Simulation summary

Ag2In2Se3S (space group C2) | r2SCAN+rVV10 shifted to the HSE06 gap | calculated onset–gap separation (E_onset − E_gap): 0.11 eV | direct optical absorption onset E_onset at 10 μm⁻¹: 2.53 eV | α_direct at λ = 589 nm: 7.0 per μm | maximum theoretical PV efficiency for a 0.5-micrometer-thick absorber (direct absorption only): 30.2 %
orthorhombic AuPt₆Mg₅ (space group #71) | DFT-r2SCAN | 5d orbital population per Pt atom (occupied states): 9.3 | Pt 5d-band center vs. EF (occupied states): -3.05 eV | 5d orbital population per Au atom (occupied states): 9.7 | Au 5d-band center vs. EF (occupied states): -4.70 eV
ErCuS2 (space group Pnma), at 300 K | DFT-r2SCAN | phonon frequency below which 50% of the heat is carried for a grain size of 100 nm: 45 1/cm | phonon frequency below which 90% of the heat is carried for a grain size of 100 nm: 124 1/cm
amorphous In71Ga29 oxide | r2SCAN+rVV10 (remark: a learned potential made the glass) | constant-volume specific heat (harmonic approximation, 500 K): 0.449 J/g·K | constant-volume specific heat (harmonic approximation, 600 K): 0.462 J/g·K
InGa3O6 (space group P-1) | r2SCAN shifted to the HSE06 gap | direct optical absorption onset E_onset at 1 μm⁻¹: 3.86 eV | calculated onset–gap separation (E_onset − E_gap): 0.09 eV | direct optical absorption onset E_onset at 10 μm⁻¹: 4.99 eV | α_direct at λ = 589 nm: 0.00 per μm | maximum theoretical PV efficiency for a 0.5-micrometer-thick absorber (direct absorption only): 0.2 %
tetragonal Ga₂ZnGeN₄ (space group #111), temperature: 300, grain: 20 | DFT-r2SCAN | r2SCAN Boltzmann-transport lattice thermal conductivity κl along the best-conducting direction at 300 K: 92.69 W m⁻¹ K⁻¹ | mean κ_lat at 300 K with no phonon–isotope scattering (r2SCAN phonon BTE): 106.00 W m⁻¹ K⁻¹ | Γ_4ph/Γ_total of heat-carrying phonons at 300 K (r2SCAN, BTE): 3.5 % | phonon MFP at 50% of cumulative κL at 300 K from the Boltzmann transport equation with r2SCAN: 276.4 nm | lattice thermal conductivity along the a axis at 300 K from the Boltzmann transport equation with r2SCAN: 88.67 W m⁻¹ K⁻¹ | b-axis κl at T = 300 K obtained by solving the BTE with the r²SCAN functional: 88.67 W m⁻¹ K⁻¹
monoclinic Au₆Ti₂Hf (space group #12) | DFT-r2SCAN | N(EF) with SOC: 0.65 per eV per atom
HfNb2Zn6 (space group R-3m) | DFT-r2SCAN | interband part of Im ε(ω) at a photon energy of 0.5 eV: 44 | interband part of Im ε(ω) at a photon energy of 0.75 eV: 35 | interband part of Im ε(ω) at a photon energy of 1 eV: 27 | interband part of Im ε(ω) at a photon energy of 1.25 eV: 22 | interband part of Im ε(ω) at a photon energy of 1.5 eV: 24 | interband part of Im ε(ω) at a photon energy of 2 eV: 22
Na5AuCl4 (space group I4/mmm) | r2SCAN+rVV10 | E_above_hull: 74 meV atom⁻¹ | cohesive energy Ec: 3.18 eV/atom | density ρ: 3.35 g/cm^3 | formation energy with SOC: -1.690 eV/atom
LiNbO2F2 (space group P21/c) | DFT-r2SCAN | absolute value of eQV_zz/h at the niobium nucleus: 39.5 MHz | highest Nb NQR frequency: 6.42 MHz
orthorhombic Al₆CuRh (space group #65) | DFT-HSE06 | calculated band gap Eg: 0.0 eV
MgPd4Sb2 (space group P4/mmm) | DFT-r2SCAN | heat of formation: -0.5 eV/atom
tetragonal BaGe₂P₂ (space group #105), (001) surface, terminated by a half layer of Ba over Ba and 2 Ge, from the bulk band edges | DFT-HSE06 | surface electron affinity χ: 1.4 eV
orthorhombic Tl₂Ca₄O₉C (space group #44) | DFT-r2SCAN | average Tl Bader charge: 1.49 e | average Ca Bader charge: 1.61 e | average C Bader charge: 2.38 e | average O Bader charge: -1.31 e
triclinic Zr₃La₄O₁₂ (space group #1), Zrᵢ center | r2SCAN with HSE06 band edges | (+/0) thermodynamic transition level above the valence band edge: 4.48 eV | (+/0) thermodynamic transition level below the conduction band edge: 0.99 eV | (0/-) thermodynamic transition level above the valence band edge: 4.62 eV | (0/-) thermodynamic transition level below the conduction band edge: 0.85 eV | (-/2-) thermodynamic transition level above the valence band edge: 4.80 eV | (-/2-) thermodynamic transition level below the conduction band edge: 0.67 eV
orthorhombic GaZn₃Hf₂ (space group #25) | DFT-r2SCAN | volume-specific absorption cross-section σ_abs/V of a small sphere in H₂O (400–700 nm): 14 μm²/μm³ | volume-specific absorption cross-section σ_abs/V of a small sphere in H₂O (700–1350 nm): 5.6 μm²/μm³
monoclinic MgSc₅ (space group #8) | DFT-r2SCAN | largest magnetic moment from the spin density integrated over an atomic sphere: 0.45 μ_B
B2O3 (space group Imm2), (010) surface | DFT-r2SCAN | surface energy: 0.5 J/m^2 [experiment: B2O3 (phase not stated): mean surface energy = 0.096 J/m² (solid)]
orthorhombic TaMg₂LaN₄ (space group #31) | DFT-r2SCAN | square root of the a-axis mean-square displacement of Ta at 298 K: 0.059 angstrom | root-mean-square displacement of tantalum atoms along b at 298 K: 0.066 angstrom | rms vibrational amplitude of tantalum in the c direction at 298 K: 0.069 angstrom | square root of the a-axis mean-square displacement of N at 298 K: 0.081 angstrom | root-mean-square displacement of nitrogen atoms along b at 298 K: 0.086 angstrom | rms vibrational amplitude of nitrogen in the c direction at 298 K: 0.089 angstrom
cubic UInF₆ (space group #225) | DFT-HSE06 | max. abs. magnetic moment per U atom (within atomic spheres): 0.87 μ_B
Ca2CuP2 (space group C2/m) | DFT-r2SCAN | average Ca Bader charge: 1.42 e | average Cu Bader charge: -0.11 e | average P Bader charge: -1.36 e
orthorhombic CdMg₃O₄ (space group #31), hole carriers | r2SCAN with spin–orbit coupling | peak thermoelectric power factor per relaxation time at 300 K: 23 ×10¹⁰ W/(m K² s) | peak thermoelectric power factor per relaxation time at 600 K: 31 ×10¹⁰ W/(m K² s) | peak thermoelectric power factor per relaxation time at 900 K: 31 ×10¹⁰ W/(m K² s)
orthorhombic Cu₂SiTe₂Se (space group #36) | HSE06 with spin–orbit coupling | ratio of a-axis electrical conductivity to relaxation time at 600 K without doping: 0.00066 ×10¹⁸ per Ω m s | ratio of a-axis electrical conductivity to relaxation time at 900 K without doping: 0.024 ×10¹⁸ per Ω m s | intrinsic b-axis conductivity normalised by the relaxation time τ at 600 K: 0.00086 ×10¹⁸ per Ω m s | intrinsic b-axis conductivity normalised by the relaxation time τ at 900 K: 0.034 ×10¹⁸ per Ω m s | σc/τ (undoped, 600 K): 0.0012 ×10¹⁸ per Ω m s | σc/τ (undoped, 900 K): 0.048 ×10¹⁸ per Ω m s
orthorhombic YO(NO₃) (yttrium oxide nitrate) (space group #54), at 300 K | r2SCAN+rVV10 | cubic anharmonic force as a percentage of the harmonic force at classical thermal displacements: 13